crystal, symmetry, system, method, remark, result, measured
antiperovskite Ca3OSn, "Pm-3m, No. 221", "Ca_i migration, ion charge: 2, path: the easiest", r2SCAN on a learned potential's paths, -, migration barrier 0.32 eV, -
CaTiO3, Imma, -, r2SCAN shifted to the HSE06 gap, -, refractive index at long wavelengths 2.23; electronic permittivity 4.96; refractive index at 589 nm 2.31; birefringence at long wavelengths 0.016; birefringence at 589 nm 0.018; Abbe number 19, "CaTiO3 (Pnma): electronic permittivity 6 (square of refractive index); CaTiO3 (perovskite, Pnma): refractive index 2.34 (natural mineral), size of the birefringence 0.017 (at 589 nm)"
HfCrMn, Imma, -, r2SCAN + SOC, -, "orbital moments (spins along a, Cr) -0.061 μB; orbital moments (spins along c, Cr) -0.051 μB", -
cubic F10RbY3, "Fm-3m, No. 225", -, DFT-r2SCAN, -, "electrons per atom (filled shells, Rb 4p) 6.0; band centre from the valence band top (filled shells, Rb 4p) -6.26 eV; electrons per atom (filled shells, Y 4d) 0.9; band centre from the valence band top (filled shells, Y 4d) -2.16 eV; electrons per atom (filled shells, F 2p) 5.6; band centre from the valence band top (filled shells, F 2p) -1.34 eV", -
monoclinic C10H18CdO9, "C2/c, No. 15", -, r2SCAN+rVV10 shifted to the HSE06 gap, -, onset of direct absorption at 1 per μm 5.16 eV; calculated onset above band gap 0.04 eV; onset of direct absorption at 10 per μm 5.22 eV; direct absorption at 589 nm 0.00 per μm; efficiency of an ideal solar cell 0.5 μm thick by direct absorption 0.0 %, -
orthorhombic CuGa2Mg, "Cmcm, No. 63", -, DFT-r2SCAN, -, mean Bader basin volume (Mg) 6.4 Å³; mean Bader basin volume (Cu) 17.8 Å³; mean Bader basin volume (Ga) 19.7 Å³, -
triclinic AgC3O2N4H3, "P-1, No. 2", -, r2SCAN+rVV10, -, elastic constant (C44) 12.2 GPa; elastic constant (C55) 11.5 GPa; elastic constant (C66) 16.9 GPa; elastic constant (C14) 3.8 GPa; elastic constant (C15) -1.2 GPa; elastic constant (C16) -7.7 GPa, -
BaPtO3, P63mc, -, DFT-r2SCAN, -, calculated non-polar reference's band gap 2.17 eV, -
monoclinic Cu3Si (tricopper silicide), "C2/m, No. 12", "bismuth replacing silicon (BiSi), 1 in 8", HSE12s, -, density of states within about 0.4 eV of the Fermi level 0.249 states/eV per atom, -
orthorhombic HgS3Zn2, "Fdd2, No. 43", -, DFT-r2SCAN, -, distance to the next valence band 0.00 eV, -
Ce4PaO10, I4/mmm, -, DFT-r2SCAN, -, net spin moment (with spin-orbit coupling) 0.91 μB per formula unit, -
monoclinic AlBiTe3, "P2_1/m, No. 11", "(110) facet, 11.1 Å film", HISS+SOC, -, calculated smallest direct gap 1.240 eV, -
Ta3W(PO4)6, R3, -, r2SCAN+U and HSE06, -, largest shear thickness coupling k2 0.2 %; largest clamped film e31f 0.12 C/m²; largest harvesting figure 0.19 GPa, -
orthorhombic BaHoLiS3, "Cmcm, No. 63", -, DFT-r2SCAN, 4f levels left out, energy above hull 0.0 meV/atom; density 4.78 g/cm³, -
NiIr2Cu3, Pmmm, -, SevenNet-l3i5 (machine-learned potential), -, volume 13 Å³ per atom, -
monoclinic Cr5P3U, "P2_1/m, No. 11", -, DFT-r2SCAN, -, mean Bader basin volume (U) 19.5 Å³; mean Bader basin volume (Cr) 11.1 Å³; mean Bader basin volume (P) 17.8 Å³, -
NaP, P212121, "S on P's site, site 4a at 0.15 0.18 0.12", DFT-HSE06, -, transition level above valence band (+1/0) 0.76 eV; transition level below conduction band (+1/0) 0.80 eV; transition level above valence band (0/-1) 0.96 eV; transition level below conduction band (0/-1) 0.59 eV, -
tetragonal La2ZnZr, "P4mm, No. 99", -, DFT-r2SCAN, -, states at the Fermi level 0.90 per eV per atom, -
orthorhombic AgGeSr, "Imm2, No. 44", -, DFT-r2SCAN, -, shear modulus 32.2 GPa; Young's modulus 80.3 GPa; Poisson ratio 0.25; density 6.21 g/cm³; hydrostatic bulk modulus 51.8 GPa; universal anisotropy index 0.31, -
monoclinic ordered Sr0.5Ca0.5O2, "C2, No. 5", holes, r2SCAN + SOC, -, Seebeck coefficient at 300 K (doping 1e+18 per cm³) 596 μV/K; Seebeck coefficient at 300 K (doping 1e+19 per cm³) 399 μV/K; Seebeck coefficient at 300 K (doping 1e+20 per cm³) 212 μV/K; Seebeck coefficient at 300 K (doping 1e+21 per cm³) 99 μV/K, -
Ag6MgF12, R-3, (11-20) surface, DFT-r2SCAN, -, work function 6.7 eV, -
monoclinic Na2CN2 (sodium cyanamide), "C2/m, No. 12", -, r2SCAN shifted to the HSE06 gap, -, onset of direct absorption at 1 per μm 5.21 eV; calculated onset above band gap 0.69 eV; onset of direct absorption at 10 per μm 6.55 eV; direct absorption at 589 nm 0.00 per μm; efficiency of an ideal solar cell 0.5 μm thick by direct absorption 0.0 %, -
cubic AgGaZn4, "F-43m, No. 216", -, DFT-r2SCAN, -, mean Bader basin volume (Ag) 19.0 Å³; mean Bader basin volume (Zn) 14.1 Å³; mean Bader basin volume (Ga) 17.9 Å³, -
rhombohedral Al7Mg2Sr3, "R-3m, No. 166", -, DFT-r2SCAN, -, plasma frequency 4.65 eV; rms Fermi velocity 7.17 ×10⁵ m/s; resistivity times mean free path 17.0 ×10⁻¹⁶ Ω m²; lowest plasma frequency 3.87 eV; highest plasma frequency 5.00 eV; resistivity times mean free path along best axis 14.7 ×10⁻¹⁶ Ω m², -